Formula & Space group & Case & Method & Formation enthalpy [eV atom⁻¹] & lab value \\
\hline
CaF2 & P42/mnm & - & PET-MAD-S 1.6 (machine-learned potential) & -4.18 & CaF2 (Fm-3m): formation enthalpy = -1219.6 kJ/mol, or -4.2134 eV/atom \\
AuSe2 & Pa-3 & no spin & optB86b-vdW & 0.06 & - \\